Q: What does DFT (r2SCAN) give for Fr3AmF8 (I4/mmm)?
A: The electron effective mass is 22.00 m0.

Task: estimate the r2SCAN+rVV10 result for InHfSe2 (R3m).
Answer: ε2^inter(0.5 eV) 16, ε2^inter(0.75 eV) 22, ε2^inter(1 eV) 26, ε2^inter(1.25 eV) 13, ε2^inter(1.5 eV) 3.3 and ε2^inter(2 eV) 4.5

Q: What does r2SCAN+U+rVV10 give for CsSrTiI₆ (P1)?
A: The principal EFG component Vzz at the Cs site is 4.73 ×10²¹ V/m², the cesium electric field gradient (EFG) asymmetry parameter is 0.12, the magnitude of the Cs quadrupole coupling constant is 0.392 MHz, the maximum cesium nuclear quadrupole resonance (NQR) frequency is 0.084 MHz, the principal EFG component Vzz at the Sr site is 1.85 ×10²¹ V/m² and the strontium electric field gradient (EFG) asymmetry parameter is 0.26.

Task: estimate the r2SCAN+D4 result for WTe₂ (P6̄2c).
Answer: barrier height for layer gliding 0.21 meV/Å^2 and interlayer sliding barrier (at the harder gap if there are two) 0.21 meV/Å^2

Task: estimate the r2SCAN+rVV10 result for RbNa₂P (Pmmn).
Answer: density ρ 2.31 g/cm³, energy relative to competing phases 13 meV/atom and cohesive energy 2.08 eV per atom

Task: estimate the DFT (r2SCAN) result for BaLaIn₂Sn₂ (P3̄m1).
Answer: cell volume per atom 33.1 Å3/atom

Task: estimate the DFT (r2SCAN) result for Sc₄ZrIn (Pmmm).
Answer: magnetisation μ0M 0.081 T and DOS spin polarization at EF 33 %

Task: estimate the DFT (r2SCAN) result for double perovskite Ba₂InTaO₆.
Answer: ∂Eg/∂p 23.3 meV/GPa, calculated slope of Eg versus the natural logarithm of volume -3.72 eV and bulk modulus 160 GPa

Task: estimate the r2SCAN+rVV10 result for LiNbSeS (Pnma).
Answer: ΔHf -1.38 eV per atom

Q: What does DFT (r2SCAN) give for ThNH (F4̄3m)?
A: The ΔHf is -1.46 eV per atom.

Task: estimate the DFT (r2SCAN) result for V₆Ni₁₆Si₇ (Fm3̄m).
Answer: √⟨u²⟩ per Cartesian component for V at 0 K 0.045 Å, √⟨u²⟩ per Cartesian component for Ni at 0 K 0.038 Å and √⟨u²⟩ per Cartesian component for Si at 0 K 0.045 Å

Task: estimate the TM result for Ti₄CoNi₇ (P2/m) (remark: doubtful: it includes the strain energy of another functional's geometry).
Answer: ΔHf -0.34 eV per atom

Task: estimate the r2SCAN+U and HSE06 result for CrP3O9 (P21/c).
Answer: static relative permittivity 4.4

Q: What does DFT (r2SCAN) give for Ba₆Pt₂S (R3̄)?
A: The ε2^inter(0.5 eV) is 26, the ε2^inter(0.75 eV) is 18, the ε2^inter(1 eV) is 14, the ε2^inter(1.25 eV) is 11, the ε2^inter(1.5 eV) is 8.5 and the ε2^inter(2 eV) is 4.6.

Q: What does Stillinger-Weber (force field) give for Zn2Hg4STe5 (P3m1)?
A: The lowest zone-centre optic mode frequency (negative when imaginary) is 20.89 cm⁻¹.

Task: estimate the mBJ result for Ge4SSe3 (Pm) (-1% uniaxial strain along [010]) (remark: doubtful).
Answer: electron effective mass 0.29 m0

Task: estimate the r2SCAN+rVV10 with HSE06 band edges result for NiGe (001) (Pnma) on top of SrMnO₃ (100) (Pm3̄m) (remark: this method failed a lab check: a barrier's change between two metals on one substrate).
Answer: n-type SBH 0.59 eV and p-type SBH 1.36 eV

Task: estimate the r2SCAN+rVV10 result for Sr3PbO4 (Amm2).
Answer: average distance from Sr to its 4 nearest neighbors 2.574 Å

Task: estimate the DFT (r2SCAN) result for NaLu(SeO₄)₂ (C2/m).
Answer: magnitude of the Lu quadrupole coupling constant 639 MHz, maximum lutetium nuclear quadrupole resonance (NQR) frequency 137 MHz, principal EFG component Vzz at the Se site -6.30 ×10²¹ V/m² and selenium electric field gradient (EFG) asymmetry parameter 0.23

Task: estimate the r2SCAN+U result for CaMnGeO₄ (Pnma).
Answer: stiffness matrix element C44 47.8 GPa, stiffness matrix element C55 51.2 GPa and stiffness matrix element C66 41.0 GPa

Task: estimate the DFT (r2SCAN) result for MgCu6Al6 (Immm).
Answer: cell volume per atom 13.9 Å3/atom

Q: What does PET-OMat-S+D3(BJ) (machine-learned potential) give for RbMgSb (P4/nmm)?
A: The lowest zone-centre optic mode frequency (negative when imaginary) is 63.02 cm⁻¹, the isotropic average of the lattice thermal conductivity tensor at 300 K is 3.288 W m⁻¹ K⁻¹, the basal-plane (⊥ c) lattice thermal conductivity at T = 300 K is 4.088 W m⁻¹ K⁻¹, the c-axis phonon thermal conductivity κph at T = 300 K is 1.689 W m⁻¹ K⁻¹ and the average lattice thermal conductivity of the isotopically pure crystal at 300 K is 3.370 W m⁻¹ K⁻¹.

Task: estimate the r2SCAN with HSE06 band edges result for Li_Ca in CaGe₂O₅ (Pbam) (remark: further charges may be stable).
Answer: zero-phonon transition energy for electron capture by the q = 0 defect 3.23 eV, lattice reorganization energy λ (e⁻ capture, initial q = 0) 1.24 eV, mean phonon energy Eph for capture of an electron by the 0 charge state 61 meV, Huang–Rhys factor S (lower bound, electron capture, q = 0) 20.2, classical CC-diagram barrier to nonradiative electron trapping by a defect of charge 0 0.80 eV and emission maximum assuming radiative electron capture by a center of charge 0 1.99 eV

Q: What does DFT (r2SCAN) give for CaAs₂Se₄ (P2₁/c)?
A: The ΔHf is -0.69 eV per atom.

Task: estimate the r2SCAN+rVV10 with HSE06 band edges result for the BeO (112̄0) (P6₃mc)/As₂O₅ (110) (P2₁2₁2₁) heterojunction.
Answer: VBM of BeO relative to As₂O₅ -0.102 eV and CBM of BeO relative to As₂O₅ 5.70 eV

Task: estimate the r2SCAN+U result for MgFeCr₄O₈ (Cm).
Answer: mean phonon frequency ⟨ω⟩ for Mg atoms 345 cm⁻¹, mean phonon frequency ⟨ω⟩ for Fe atoms 192 cm⁻¹, mean phonon frequency ⟨ω⟩ for Cr atoms 323 cm⁻¹ and mean phonon frequency ⟨ω⟩ for O atoms 485 cm⁻¹

Q: What does DFT (r2SCAN) give for CoAu6Zn12 (R-3m)?
A: The ΔHf is -0.11 eV per atom.

Q: What does DFT (r2SCAN) give for TiIrZnAl (F4̄3m)?
A: The electron effective mass is 1.30 m0.

Task: estimate the r2SCAN+U result for AcCrPuO₆ (P3̄1c).
Answer: per-atom electron population of the occupied Pu(6d) states 1.5, occupied Pu 6d band center relative to the valence band maximum -4.17 eV, per-atom electron population of the occupied Pu(5f) states 4.7, occupied Pu 5f band center relative to the valence band maximum -2.24 eV, per-atom electron population of the occupied O(2p) states 4.6 and occupied O 2p band center relative to the valence band maximum -3.09 eV

Task: estimate the DFT (r2SCAN) result for Fe₇Ga (I4/mmm).
Answer: density ρ 8.05 g/cm³, energy relative to competing phases 3 meV/atom, cohesive energy 4.50 eV per atom and D(EF) 0.53 per eV per atom

Q: What does hybrid DFT (HSE06) give for N on O's site in BaSiO3 (P212121) (site 4a at 0.18 0.28 0.54)?
A: The luminescence band width at 300 K for capture of an electron by the defect with charge 0 is 0.79 eV.

Task: estimate the DFT (r2SCAN) result for SrMg₂Zn₄ (I4/mmm).
Answer: closest Zn–Zn contact distance 2.53 Å, closest Mg–Mg contact distance 2.86 Å and NN Sr–Zn separation 3.14 Å